Calculated properties

RPBE run on copper diselenide [Pnnm], (101) facet, slab: large finished: adsorption energy of CO calculated with the RPBE functional = -0.08 eV